Calculated properties

Pb$_3$Sn$_3$S$_2$Se$_4$ (P$\bar{3}$m1) (+1.5% uniaxial strain along [1-100]) was studied in SG4, where its strain energy equals 1.004 meV atom⁻¹ and its uniaxial stress (tension positive) equals 0.843 GPa. Within DFT-PBEsol, AlB$_2$PAs$_2$ (Imm2) (+1.2% uniaxial strain along [010]) is found to have a strain energy of 1.449 meV atom⁻¹ and a uniaxial stress (tension positive) of 2.496 GPa. Within PET-OMAD-S+D3(BJ) (machine-learned potential), Bi$_2$Te$_3$ (bismuth telluride) (P$\bar{3}$m1) (+1% biaxial strain in the (0001) plane) is found to have a strain energy of 1.193 meV atom⁻¹ and a mean biaxial stress (tension positive) of 0.552 GPa. Within DFT (r2SCAN), Hf3FeRh2 (P4/mmm) (+2.4% biaxial strain in the (001) plane) (remark: doubtful) is found to have a strain energy of 10.31 meV atom⁻¹. Within DFT-PBEsol, wurtzite GaN (-2.4% uniaxial strain along [1-100]) is found to have a strain energy of 5.951 meV atom⁻¹ and a uniaxial stress (tension positive) of -6.828 GPa. In4GaN5 (I-4) (+2.4% biaxial strain in the (001) plane, other dimensions held) was studied in DFT-PBEsol, where its strain energy equals 15.34 meV atom⁻¹ and its mean biaxial stress (tension positive) equals 6.680 GPa. Within PET-OMAD-S (machine-learned potential), rutile SnO$_2$ (P4$_2$/mnm) (+3.6% uniaxial strain along [001]) is found to have a strain energy of 13.21 meV atom⁻¹ and a uniaxial stress (tension positive) of 9.541 GPa. ordered AlSb$_{0.6}$As$_{0.4}$ (Cm) (+2.25% biaxial strain in the (001) plane, other dimensions held) was studied in BEEF-vdW, where its strain energy equals 10.66 meV atom⁻¹ and its mean biaxial stress (tension positive) equals 2.631 GPa. Within SevenNet-0 (machine-learned potential), monoclinic Nb$_{12}$WO$_{33}$ (+0.5% biaxial strain in the (100) plane) is found to have a strain energy of 0.448 meV atom⁻¹ and a mean biaxial stress (tension positive) of 0.996 GPa. C$_6$H$_8$N$_2$O$_2$ (P2$_1$/c) (+2% biaxial strain in the (010) plane, other dimensions held) was studied in PET-OMAD-S+D3(BJ) (machine-learned potential), where its strain energy equals 0.590 meV atom⁻¹ and its mean biaxial stress (tension positive) equals 0.558 GPa. BCT-ZnO (+0.8% uniaxial strain along [001]) was studied in rigid-ion Morse (force field), where its strain energy equals 0.242 meV atom⁻¹ and its uniaxial stress (tension positive) equals 0.790 GPa. Within PET-OMAD-S+D3(BJ) (machine-learned potential), In$_5$GaSe$_3$S$_3$ (P3m1) (+2.25% biaxial strain in the (0001) plane) is found to have a strain energy of 7.081 meV atom⁻¹ and a mean biaxial stress (tension positive) of 1.932 GPa. Hg2Zn3S2Te3 (R3m) (+1.5% uniaxial strain along [1-100]) was studied in N12, where its strain energy equals 0.577 meV atom⁻¹ and its uniaxial stress (tension positive) equals 0.616 GPa. Within MACE-MPA-0 (machine-learned potential), the Ru-Rh-Ni compound Ru$_7$Rh$_2$Ni (P3m1) (-1.5% biaxial strain in the (0001) plane) is found to have a strain energy of 13.92 meV atom⁻¹ and a mean biaxial stress (tension positive) of -11.24 GPa. Within SG4, the Fe-Ru-Al compound FeRu$_3$Al$_{12}$ (Amm2) (-0.75% biaxial strain in the (001) plane) is found to have a strain energy of 1.421 meV atom⁻¹ and a mean biaxial stress (tension positive) of -1.789 GPa. PtIn2GeO6 (R3) (+3.6% uniaxial strain along [0001]) was studied in DFT (r2SCAN), where its strain energy equals 5.853 meV atom⁻¹ and its uniaxial stress (tension positive) equals 4.495 GPa. Within CHGNet 0.3.0 (machine-learned potential), ordered Pd$_4$Te$_{0.5}$S$_{0.5}$ (P$\bar{4}$) (-1.6% biaxial strain in the (001) plane) is found to have a strain energy of 1.928 meV atom⁻¹ and a mean biaxial stress (tension positive) of -1.158 GPa. Ga5Al2P3Sb4 (R3m) (+3% biaxial strain in the (0001) plane) was studied in MACE-MPA-0 (machine-learned potential), where its strain energy equals 16.84 meV atom⁻¹ and its mean biaxial stress (tension positive) equals 3.362 GPa. NiAs-type SnCu (P6$_3$/mmc) (+2.4% biaxial strain in the (10-10) plane) was studied in PET-OMAD-S (machine-learned potential), where its strain energy equals 7.645 meV atom⁻¹ and its mean biaxial stress (tension positive) equals 2.750 GPa. Within PET-MAD-S 1.6 (machine-learned potential), YLuN$_2$ (yttrium lutetium nitride) (P$\bar{3}$m1) (+2.4% biaxial strain in the (0001) plane) is found to have a strain energy of 17.74 meV atom⁻¹ and a mean biaxial stress (tension positive) of 8.206 GPa. ScGaAl$_2$N$_4$ (scandium gallium aluminum nitride) (Pmm2) (+3% biaxial strain in the (001) plane) was studied in DFT (r2SCAN), where its strain energy equals 12.65 meV atom⁻¹ and its mean biaxial stress (tension positive) equals 5.602 GPa. ZrTiSnSe$_6$ (zirconium titanium tin selenide) (P3m1) (+1.5% uniaxial strain along [0001], other dimensions held) was studied in r²SCAN+D3(BJ), where its strain energy equals 0.562 meV atom⁻¹ and its uniaxial stress (tension positive) equals 0.476 GPa. Within DFT-PBEsol, Pb$_2$Sn$_2$HgS$_5$ (lead tin mercury sulfide) (Cm) (+0.75% biaxial strain in the (010) plane) is found to have a strain energy of 0.911 meV atom⁻¹ and a mean biaxial stress (tension positive) of 0.780 GPa. HfS$_3$ (hafnium sulfide) (P2$_1$/m) (-1.5% uniaxial strain along [010]) was studied in rev-vdW-DF2, where its strain energy equals 2.274 meV atom⁻¹ and its uniaxial stress (tension positive) equals -2.318 GPa.